DFT results

orthorhombic CuKO (Cmcm, no. 63)
functional: r²SCAN
conventional cell volume (Z = 4): 255.0 Å³

tetragonal AgCuSiTe₄Zn (I4̄, no. 82)
functional: HSE06+D3
conventional cell volume (Z = 2): 431.5 Å³
volume per atom: 26.97 Å³

TaNb3CN3 (Pmm2)
functional: PET-OMAD-S (machine-learned potential)
conventional cell volume: 86.43 Å³
number of atoms in the cell: 8

monoclinic Ba₄NiPt (P2/m, no. 10)
functional: HISS
conventional cell volume (6 atoms): 273.2 Å³

rocksalt CaSe
functional: r²SCAN
conventional cell volume: 209.9 Å³
number of atoms in the cell: 8
volume per atom: 26.24 Å³

hexagonal In₂SSe (P6̄m2, no. 187)
functional: PBE+D3(BJ)
conventional cell volume: 222.1 Å³
number of atoms in the cell: 8

trigonal HfSe₆SnTa (P3m1, no. 156)
functional: rVV10
conventional cell volume: 227.3 Å³
number of formula units Z: 1

tetragonal O₂Rb₅TeZn (P4/mmm, no. 123)
functional: r²SCAN+rVV10
conventional cell volume: 299.4 Å³
number of atoms in the cell: 9
volume per atom: 33.27 Å³

orthorhombic CuGdLi₈ (Pmma, no. 51)
functional: r²SCAN
conventional cell volume: 424.4 Å³
number of formula units Z: 2

tetragonal BaPtZr (P4/nmm, no. 129)
functional: PBEsol
conventional cell volume: 166.1 Å³
number of atoms in the cell: 6

tetragonal MnPt (P4/mmm, no. 123)
functional: CHGNet 0.3.0 (machine-learned potential)
remark: not the ground state; doubtful: it relaxed to a cell whose proportions differ from the given one's by over 8%
conventional cell volume: 30.00 Å³
number of formula units Z: 1

Ti4O3N2 (P3)
functional: r²SCAN
conventional cell volume (Z = 3): 270.8 Å³

rhombohedral BiTe₂Tl (R3m, no. 160)
functional: r²SCAN
conventional cell volume (hexagonal axes): 434.4 Å³
number of formula units Z: 3

In3Ga4Sb3As4 (R3m)
functional: SevenNet-0 (machine-learned potential)
conventional cell volume (hexagonal axes): 1214 Å³
number of formula units Z: 3

tetragonal AlCo₂Nb (P4/mmm, no. 123)
functional: rSCAN
conventional cell volume: 50.09 Å³
number of atoms in the cell: 4
volume per atom: 12.52 Å³

orthorhombic AuI₂Rb₃ (Immm, no. 71)
functional: HSE06
conventional cell volume (12 atoms): 597.5 Å³

monoclinic Al₅As₃GaPSb₂ (Pm, no. 6)
functional: PET-OMat-S (machine-learned potential)
conventional cell volume: 302.0 Å³
number of atoms in the cell: 12

cubic IO₆Sb (Pn3̄, no. 201)
functional: r²SCAN+rVV10
conventional cell volume (Z = 4): 386.6 Å³

orthorhombic Ag₂SSeSr₂Te₄Y₂ (Amm2, no. 38)
functional: r²SCAN
conventional cell volume: 686.4 Å³
number of formula units Z: 2

tetragonal Ge₂LaPd₂ (I4/mmm, no. 139)
functional: PBEsol
conventional cell volume: 190.2 Å³
number of formula units Z: 2
volume per atom: 19.02 Å³

orthorhombic Mo₂P₂Sb₃ (Pmm2, no. 25)
functional: r²SCAN+rVV10
conventional cell volume: 1627 Å³
number of atoms in the cell: 77

orthorhombic AsCa₂Cd₂Cl₂P (Pmm2, no. 25)
functional: PBE
conventional cell volume (8 atoms): 228.2 Å³

monoclinic Ba₅O₂Se₄Sr (C2/m, no. 12)
functional: SevenNet-l3i5 (machine-learned potential)
conventional cell volume (24 atoms): 764.6 Å³

orthorhombic BaCuNdTe₃ (Cmcm, no. 63)
functional: r²SCAN
conventional cell volume: 790.1 Å³
number of atoms in the cell: 24